Calculated properties

| formula | space group | system | functional | result | measured |
|---|---|---|---|---|---|
| Na2ZnPo2 | Ibam, orthorhombic | - | r²SCAN+rVV10 | D_calc 5.82 g/cm3; ΔE vs. competing phases -4 meV atom⁻¹; E_coh per atom 2.45 eV atom⁻¹ | - |
| Ba2CrF6 | P4/mbm | - | r2SCAN | D_calc 4.08 g/cm3; E_coh per atom 5.02 eV atom⁻¹ | - |
| PbY4Ge3O14 | R-3m, rhombohedral | - | r2SCAN | D_calc 6.46 g/cm3; ΔE vs. competing phases 10 meV atom⁻¹; E_coh per atom 5.92 eV atom⁻¹ | - |
| LaNi4Be | P-6m2 | - | PBEsol | D_calc 7.97 g/cm3; D(E_F) 0.67 per eV per atom | - |
| NbC | P63/mmc | - | r2SCAN | D_calc 7.34 g/cm3; E_coh per atom 7.28 eV atom⁻¹; D(E_F) 0.419 per eV per atom | NbC (B1, Fm-3m): cohesive energy = 8.136 eV per atom; NbC (NaCl type, Fm-3m): density = 7.79 g/cm³ (X-ray density) |
| CsLu2In8 | P4/mmm, tetragonal | no spin | PBE | D_calc 6.98 g/cm3; E_coh per atom 2.74 eV atom⁻¹; D(E_F) 0.45 per eV per atom | - |
| NaScI3 | P-6c2, hexagonal | - | r²SCAN+rVV10 | D_calc 4.43 g/cm3; ΔE vs. competing phases 63 meV atom⁻¹; E_coh per atom 3.24 eV atom⁻¹; D(E_F) 0.44 per eV per atom | - |
| AgAu | I41/amd, tetragonal | - | r2SCAN | D_calc 14.55 g/cm3; E_coh per atom 3.22 eV atom⁻¹; D(E_F) 0.25 per eV per atom | - |
| Ga2SnS4 | P3m1, trigonal | - | r²SCAN+rVV10 | D_calc 4.11 g/cm3; ΔE vs. competing phases 82 meV atom⁻¹; E_coh per atom 3.78 eV atom⁻¹ | - |
| RbTlSbF5 | Cm | - | r²SCAN+rVV10 | D_calc 5.91 g/cm3; ΔE vs. competing phases 13 meV atom⁻¹; E_coh per atom 3.86 eV atom⁻¹ | - |
| ScH3 | Fm-3m | - | PBE | D_calc 2.96 g/cm3; ΔE vs. competing phases 93 meV atom⁻¹; E_coh per atom 3.16 eV atom⁻¹; D(E_F) 0.21 per eV per atom | - |
| Ba2FeOsO6 | Fm-3m, cubic | - | r2SCAN | D_calc 7.88 g/cm3; E_coh per atom 5.60 eV atom⁻¹ | - |